{"formula": "Rb2CuVS4", "sg": "Fddd", "case": "on the r2SCAN+rVV10 structure", "xc": "r²SCAN+rVV10 with independent particles and HSE06's gap, where absorption reaches 1 per μm", "remark": "by direct transitions alone, 0.28 eV above the indirect gap", "calculated optical gap [eV]": 2.60}